Calculated properties

| Compound | Functional | Site-resolved spin magnetic moment of V [μB] | Site-resolved spin magnetic moment of Ni [μB] |
|---|---|---|---|
| D022 Ni3V | HSE | 0.00 | 0.00 |